Simulation summary

With r2SCAN, we obtain for ScTa2S4 (P21/m) a volume of the unit cell of 283.9 Å³, a number of atoms in the cell of 14 and a volume per atom of 20.28 Å³.